Computed values

Calculations on ScAsS (space group Pnma, #62) with r2SCAN yield an energy of formation of -1.46 eV/atom.

Calculations on KNaTiF$_6$ (space group P312, #149) with evGW0@r2SCAN yield a theoretical smallest direct gap of 11.13 eV.

With r2SCAN+U, we obtain for CdMn7O12 (space group Im-3) a field gradient Vzz (Cd) of 0.00 ×10²¹ V/m², a field gradient Vzz (O) of -7.22 ×10²¹ V/m², a field gradient's asymmetry (O) of 0.61, a quadrupole coupling size (O) of 4.47 MHz and a highest NQR line (O) of 1.26 MHz.

Calculations on a NiSeS(001) slab (space group P2$_1$3, #198) (14.2 Å thick film) with optB86b-vdW (remark: doubtful: it includes the strain energy of another functional's geometry) yield a surface energy of 0.57 J/m2.

Calculations on C$_8$H$_8$ClNO (space group Cc, #9) with r2SCAN+rVV10 yield an energy above hull of 234 meV/atom, a cohesive energy of 4.89 eV/atom and a density of 1.48 g/cm³.

Calculations on Cd$_2$Zn$_5$S$_7$ (space group R3m, #160) with MACE-MPA-0 (machine-learned potential) yield an elastic constant C44 of 20.71 GPa, a Poisson's ratio (Hill average) of 0.324, a longitudinal speed of sound in a polycrystal of 4.769 km/s, a transverse speed of sound in a polycrystal of 2.433 km/s and an elastic Debye temperature of 290.4 K.

With MS1, we obtain for BeSc$_2$SiN$_4$ (space group I$\bar{4}$2m, #121) a hole mass (harmonic mean over directions) of 1.964 m_e.

With r2SCAN, we obtain for A15 V$_3$Co an electrons per atom (filled shells, V 3d) of 4.0, a band centre from the Fermi level (filled shells, V 3d) of -1.96 eV, an electrons per atom (filled shells, Co 3d) of 7.8 and a band centre from the Fermi level (filled shells, Co 3d) of -2.35 eV.